Computed values

Q: What does PET-OMAD-S (machine-learned potential) give for AgGaCl3Br [P1]?
A: The lowest optical-branch frequency at the BZ center (negative for an imaginary mode) is 30.98 cm^-1.

Q: What does HSE06 give for TaCr2 [Fd-3m] (+0.75% biaxial strain in the (111) plane)?
A: The lowest optical-branch frequency at the BZ center (negative for an imaginary mode) is 152.5 cm^-1.

Task: estimate the GGA-PBEsol result for Be4MgTe5 [I-4m2].
Answer: lowest optical-branch frequency at the BZ center (negative for an imaginary mode) 43.65 cm^-1, lowest photon energy hν with α ≥ 10 μm⁻¹ 3.360 eV, optical reflectivity at a wavelength of 589 nm 25.65 %, real refractive index (589 nm) 3.053, extinction coefficient k at 589 nm 0.002 and real refractive index (193 nm) 1.210

Q: What does rVV10 give for Hf3Se4Te2 [P-3m1]?
A: The lowest optical-branch frequency at the BZ center (negative for an imaginary mode) is 17.64 cm^-1.